Q: What does r²SCAN with HSE06 band edges give for a substitutional Sb impurity at the Te site in Ca3Zn3Te2O12 garnet (remark: further charges may be stable)?
A: The zero-phonon transition energy for electron capture by the q = 0 defect is 3.04 eV, the reorganisation energy λ for electron capture by a centre of charge 0 is 1.02 eV, the average phonon energy for electron capture in charge state 0 is 51 meV, the lower-bound Huang-Rhys factor for capture of an electron by the defect with charge 0 is 19.8, the classical ΔEb for nonradiative electron capture at charge 0 is 1.00 eV and the emission maximum assuming radiative electron capture by a center of charge 0 is 2.02 eV.

Task: estimate the r²SCAN+rVV10 with HSE06 band edges result for a substitutional F impurity at the Te site in HgBeTe2 (space group I-42d).
Answer: zero-phonon line for hole capture in charge state 0 1.10 eV, mean energy of the phonons coupled to hole capture by a centre of charge 0 13 meV and classical hole capture barrier (q = 0) 0.04 eV